DFT results

Within r²SCAN, rhombohedral Al2 Au4 Mg1 Sc1 (R-3m) is found to have an Im ε_inter at ħω = 3 eV of 9.8 and an Im ε_inter at ħω = 5 eV of 5.3.
Fd-3m La2Hf2O7(110) on R-3 TiNb3O6(10-11) was studied in r2SCAN+rVV10 with HSE06 band edges, where its valence band offset Ev(La2Hf2O7) − Ev(TiNb3O6) equals -3.03 eV and its conduction band offset Ec(La2Hf2O7) − Ec(TiNb3O6) equals 1.53 eV.
A substitutional Pd impurity at the Hf site (Pd(Hf)) in o-HfO2 (Pca21) was studied in HSE, where its charge-state transition level (2+/+) referenced to the VBM equals 0.52 eV, its charge-state transition level (2+/+) under the CBM equals 5.56 eV, its charge-state transition level (+/0) referenced to the VBM equals 0.75 eV, its charge-state transition level (+/0) under the CBM equals 5.33 eV, its charge-state transition level (0/-) referenced to the VBM equals 1.91 eV and its charge-state transition level (0/-) under the CBM equals 4.18 eV.
tetragonal Nb6 Ru1 Zn1 (I4/mmm) was studied in r²SCAN, where its Im ε_inter at ħω = 0.5 eV equals 106, its Im ε_inter at ħω = 0.75 eV equals 89, its Im ε_inter at ħω = 1 eV equals 63, its Im ε_inter at ħω = 1.25 eV equals 42, its Im ε_inter at ħω = 1.5 eV equals 39 and its Im ε_inter at ħω = 2 eV equals 29.